Simulation summary

Calculations on potassium barium aluminum fluoride (KBaAlF6) (P6_3mc) with r²SCAN yield a computed bandgap of 8.68 eV.
Calculations on Na6Ge2O7 (P-42_1m) with HSE yield a computed bandgap of 4.65 eV.
Calculations on intermetallic Th5Sn4 (P6_3/mcm) with GGA-PBE yield a computed bandgap of 0.00 eV.
Calculations on Heusler Ni2TiGa (Fm-3m) with GGA-PBE yield a computed bandgap of 0.00 eV.